{"formula": "Co3S4", "sg": "Fd-3m", "xc": "PBEsol", "net moment per formula unit [μB]": 0.00}
{"formula": "CsLaIrO6", "sg": "F-43m", "xc": "PBE", "net moment per formula unit [μB]": 0.00}
{"formula": "MnNBr", "sg": "P-6m2", "xc": "rVV10", "remark": "not the ground state", "net moment per formula unit [μB]": 3.99}
{"formula": "Rb2MoO4", "sg": "Pnma", "xc": "r2SCAN+rVV10", "net moment per formula unit [μB]": 0.00}
{"formula": "Ba2FMnO3", "sg": "#129", "xc": "r2SCAN", "net moment per formula unit [μB]": 4.00}
{"formula": "Li3CuMo2O8", "sg": "R3", "xc": "r2SCAN+U", "net moment per formula unit [μB]": 0.00}
{"formula": "Co3Mn4O8", "sg": "R-3m", "xc": "r2SCAN+U", "net moment per formula unit [μB]": 5.00}
{"formula": "Be3SiW2", "sg": "#194", "xc": "SCAN", "net moment per formula unit [μB]": 0.00}
{"formula": "K2Te3", "sg": "Pnma", "xc": "r2SCAN+rVV10", "net moment per formula unit [μB]": 0.00}
{"formula": "Tm6ZnSb2", "sg": "P-62m", "xc": "r2SCAN", "remark": "4f moments left out", "net moment per formula unit [μB]": 5.29}
{"formula": "Cu2B2O3I2", "sg": "C2", "xc": "r2SCAN", "net moment per formula unit [μB]": 0.00}
{"formula": "CeAs", "sg": "Fm-3m", "xc": "r2SCAN+U", "net moment per formula unit [μB]": 0.00}
{"formula": "Ca3La2N6Pu", "sg": "#12", "xc": "r2SCAN", "net moment per formula unit [μB]": 0.00}
{"formula": "La3Li2Rh7", "sg": "#166", "xc": "r2SCAN", "net moment per formula unit [μB]": 0.00}
{"formula": "Co3NV", "sg": "#221", "xc": "LDA", "remark": "another spin order may be lower", "net moment per formula unit [μB]": 3.96}
{"formula": "KAlSe2", "sg": "I4/mcm", "xc": "r2SCAN", "net moment per formula unit [μB]": 0.00}
{"formula": "CsS4SiSm", "sg": "#19", "xc": "HSE06", "remark": "4f moments left out", "net moment per formula unit [μB]": 0.00}
{"formula": "F6KLi2Mn", "sg": "#147", "xc": "r2SCAN+U", "remark": "the magnetic order is undecided", "net moment per formula unit [μB]": 4.0}
{"formula": "C5H10N2NiO8", "sg": "P-1", "xc": "BEEF-vdW", "remark": "another spin order may be lower", "net moment per formula unit [μB]": 2.00}
{"formula": "CaHf2N4Sc", "sg": "#166", "xc": "r2SCAN", "net moment per formula unit [μB]": 0.00}
{"formula": "CuNaNb2S4", "sg": "#156", "xc": "r2SCAN", "net moment per formula unit [μB]": 0.00}
{"formula": "K3Ni2O4Rb", "sg": "#38", "xc": "PBE+U", "remark": "another spin order may be lower", "net moment per formula unit [μB]": 4.0}
{"formula": "Ba2Bi2Pb", "sg": "#71", "xc": "r2SCAN+rVV10", "net moment per formula unit [μB]": 0.00}
{"formula": "Hf3ScZr2", "sg": "#189", "xc": "r2SCAN", "net moment per formula unit [μB]": 0.00}